Calculated properties

| compound | space group | system | functional | remark | result |
|---|---|---|---|---|---|
| Cs3HgBr5 (001) surface | #62 | Br-terminated, with Br and 2 Cs beneath | r2SCAN+rVV10 | - | outward displacement of the outermost Br atoms relative to the slab centre -0.05 Å |
| crystalline Mo3ZrN4/a-HfO2, with 4.5 interfacial O atoms per nm² | - | - | r2SCAN with HSE06 band edges | a learned potential made the glass; doubtful | hole injection barrier 2.925 eV |
| Mg3Ga2Al | #72 | - | r²SCAN | - | main component V_zz of the EFG tensor at Ga -4.13 ×10²¹ V/m²; gallium electric field gradient (EFG) asymmetry parameter 0.26; Ga NQCC (absolute value) 17.1 MHz; maximum gallium nuclear quadrupole resonance (NQR) frequency 8.62 MHz; main component V_zz of the EFG tensor at Al 0.54 ×10²¹ V/m²; aluminum electric field gradient (EFG) asymmetry parameter 0.56 |
| Cu2MgTiSe4 | #121 | CB electrons | HSE06 + SOC | - | maximum power factor per unit relaxation time (PF/τ) for Seebeck magnitudes ≥ 100 μV/K at room temperature 7.8 ×10¹⁰ W/(m K² s) |
| Zn2SiF6 | Pa-3 | - | HSE | - | computed direct band gap 5.49 eV; ρ 3.37 g/cm3; energy above the convex hull of competing phases 36 meV/atom |
| VGa2Al8 | #12 | - | r²SCAN | - | mean atomic volume 16 A^3/atom |
| GdYbS3 | #63 | - | HSE | - | computed band gap 1.6 eV |
| CuIn3P2Te2 | #115 | C-on-P substitution (C_P), in the growth limit that most favours this defect | r2SCAN+rVV10 with HSE06 band edges | - | formation energy at the VBM for charge state 0 3.03 eV; formation energy at the VBM for charge state -1 3.08 eV |
| Mo3Te4Se2 | #187 | - | r2SCAN+rVV10 shifted to the HSE06 gap | - | long-wavelength limit of the optical refractive index n_∞ 3.80; ε_∞ 14.5; index of refraction at 589 nm 4.87; optical anisotropy Δn in the long-wavelength limit 0.882; 589 nm birefringence 1.517; direct absorption edge (α = 1 μm⁻¹) 1.39 eV |
| Fm-3m Pd(110) on a Cmcm InPO4(112) substrate | - | - | r2SCAN+rVV10 | - | shortest film–substrate distance 2.08 Å; interfacial dipole energy -1.27 eV |
| TaMoS2Te2 | R3m | - | rev-vdW-DF2 | - | mean atomic volume 22 A^3/atom |
| Li3PuTi2S6 | #12 | - | r²SCAN | - | density of electronic states at ε_F 0.21 per eV per atom |
| YNiAu | #12 | - | r²SCAN | - | main component V_zz of the EFG tensor at Y 3.87 ×10²¹ V/m²; yttrium electric field gradient (EFG) asymmetry parameter 0.00; main component V_zz of the EFG tensor at Ni 2.95 ×10²¹ V/m²; nickel electric field gradient (EFG) asymmetry parameter 0.10; Ni NQCC (absolute value) 11.5 MHz; maximum nickel nuclear quadrupole resonance (NQR) frequency 5.78 MHz |
| CH4I | #40 | - | r2SCAN+rVV10 | - | C–H nearest-neighbor distance 1.08 Å; H–I nearest-neighbor distance 3.33 Å |
| C28H28MnN6O12 | P-1 | - | HSE | - | computed band gap 2.9 eV |
| C12H8F2N2 | #14 | - | r2SCAN+rVV10 | - | electron effective mass along the b axis 3.1 m₀; a-axis electron effective mass 10 m₀ |